[r²SCAN+rVV10 with HSE06 band edges] Ge8Se7S in P-1, No. 2, Se_i (remark: further charges may be stable): E(2-/0) - E_VBM = 0.87 eV, E_CBM - E(2-/0) = 0.54 eV
[HSE06] Ag6Mo10O33 (silver molybdenum oxide) in P-1, No. 2, S_O, site 2i at 0.04 0.62 0.63: E(0/2+) - E_VBM = 0.74 eV, E_CBM - E(0/2+) = 2.38 eV
[r²SCAN] romarchite (SnO), V_O-V_O associate: E(0/2+) - E_VBM = 0.04 eV
[HSE06] ZnSiSb2 in I-42d, No. 122, Tm_Zn (remark: 4f levels left out): E(0/+) - E_VBM = 0.87 eV, E(-/0) - E_VBM = 0.92 eV, E_CBM - E(-/0) = 0.26 eV
[r²SCAN] monoclinic HfO2, Ca_Hf (remark: the host may rearrange around Ca_Hf(0)): E(2-/0) - E_VBM = 0.40 eV
[DD-RSH-CAM] CdZn4Se5 (cadmium zinc selenide) in R3m, No. 160, V_Se, site 3a at 0 0 0.64: E(0/2+) - E_VBM = 0.66 eV, E_CBM - E(0/2+) = 1.80 eV
[HSE06] Hf7ZrO16 (hafnium zirconium oxide) in P1, No. 1, Nb_Hf, site 1a at 0.02 0.02 0.5: E(0/+) - E_VBM = 3.61 eV, E_CBM - E(0/+) = 2.30 eV, E(-/0) - E_VBM = 4.22 eV, E_CBM - E(-/0) = 1.69 eV
[r²SCAN+rVV10 with HSE06 band edges] Sb4Se3S3 in P21/m, No. 11, V_S, site 2e at 0.06 0.25 0.88 (remark: further charges may be stable): E(2-/2+) - E_VBM = 1.08 eV, E_CBM - E(2-/2+) = 0.45 eV
[HSE06] KAg5S3 (potassium silver sulfide) in P-62c, No. 190, Ba_K, site 2a at 0 0 0: E(0/+) - E_VBM = 1.18 eV, E_CBM - E(0/+) = 0.03 eV
[r²SCAN+rVV10 with HSE06 band edges] CuCdAlTe3 in Cm, F on Te's site, site 2a at 0.83 0 0.61: E(-/+) - E_VBM = 0.64 eV, E_CBM - E(-/+) = 0.87 eV
[r²SCAN+rVV10 with HSE06 band edges] V2O5 (vanadium oxide) in C2/m, No. 12, H_i: E(0/+) - E_VBM = 2.35 eV, E_CBM - E(0/+) = 0.79 eV
[r²SCAN with HSE06 band edges] type-II clathrate Ge, Li_i: E(0/+) - E_VBM = 1.40 eV, E_CBM - E(0/+) = 0.02 eV
[PBE0] HfZrO4 (hafnium zirconium oxide) in Pc, No. 7, Si_Hf-Ga_Hf associate, an ordered alloy (remark: the host may rearrange around Ga_Hf–Si_Hf(+1); the host may rearrange around Ga_Hf–Si_Hf(+2)): E(+/2+) - E_VBM = 0.91 eV
[HSE06] PtN2S2 in C2/m, C on N's site: E(0/+) - E_VBM = 1.50 eV, E_CBM - E(0/+) = 1.16 eV, E(-/0) - E_VBM = 1.98 eV, E_CBM - E(-/0) = 0.69 eV
[r²SCAN with HSE06 band edges] SrSiO3 in P-1, interstitial Si: E(2+/4+) - E_VBM = 2.63 eV, E_CBM - E(2+/4+) = 3.56 eV, E(+/2+) - E_VBM = 4.06 eV, E_CBM - E(+/2+) = 2.13 eV, E(0/+) - E_VBM = 4.07 eV, E_CBM - E(0/+) = 2.12 eV
[r²SCAN with HSE06 band edges] Al2CS in I-42d, interstitial H: E(-/+) - E_VBM = 2.10 eV, E_CBM - E(-/+) = 0.42 eV
[HSE06] monoclinic CuGaTeS in Cc, Tm dopant on a Cu site (remark: further charges may be stable; 4f levels left out): E(0/2+) - E_VBM = 0.88 eV, E_CBM - E(0/2+) = 0.75 eV
[HSE06] ScInTe3 in Cmc21, Zr on Sc's site: E(0/+) - E_VBM = 0.70 eV, E_CBM - E(0/+) = 0.46 eV
[HSE06] Mg2Si2As3P in C2, No. 5, V_As, site 2a at 0 0.7 0: E(2+/3+) - E_VBM = 0.22 eV, E_CBM - E(2+/3+) = 1.61 eV, E(+/2+) - E_VBM = 0.27 eV, E_CBM - E(+/2+) = 1.57 eV, E(0/+) - E_VBM = 0.73 eV, E_CBM - E(0/+) = 1.11 eV
[r²SCAN with HSE06 band edges] CsRb2CdH5 (cesium rubidium cadmium hydride) in I4/mcm, No. 140, V_Rb (remark: further charges may be stable): E(-/0) - E_VBM = 0.86 eV, E_CBM - E(-/0) = 2.93 eV
[r²SCAN+rVV10 with HSE06 band edges] α-GaGeTe, N_Te: E(-/0) - E_VBM = 0.03 eV, E_CBM - E(-/0) = 0.87 eV
[DD-RSH-CAM] Sr2GaAlSe5 (strontium gallium aluminum selenide) in Cmc21, No. 36, Li_Sr, site 4a at 0 0.12 0 (remark: further charges may be stable): E(0/+) - E_VBM = 0.26 eV, E_CBM - E(0/+) = 2.39 eV, E(-/0) - E_VBM = 0.57 eV, E_CBM - E(-/0) = 2.08 eV
[HSE06] Hg3CdS4 (mercury cadmium sulfide) in I-42m, No. 121, F_S: E(0/+) - E_VBM = 0.82 eV, E_CBM - E(0/+) = 0.00 eV
[r²SCAN with HSE06 band edges] HgCd2O3 (mercury cadmium oxide) in R-3m, No. 166, Li_Hg: E(-/0) - E_VBM = 0.40 eV, E_CBM - E(-/0) = 0.91 eV